Calculated properties

| crystal | symmetry | case | method | bulk modulus K [GPa] |
|---|---|---|---|---|
| cubic Au3VTe4 | P-43m | - | PBEsol | 29 |
| orthorhombic TiCrAu10 | Pmmm | 1:1 superlattice | PET-OMat-S (machine-learned potential) | 127 |
| orthorhombic Rh2SnBi | Pmc2_1 | - | r2SCAN | 128 |
| orthorhombic LaNiB3O7 | Cmme | - | r²SCAN+U | 208 |
| orthorhombic FeCo2Ge2 | Pmma | - | PBEsol | 188 |
| cubic IrGe | F-43m | - | PBEsol | 138 |
| AgMnO3 | P-1 | - | r²SCAN+U | 147 |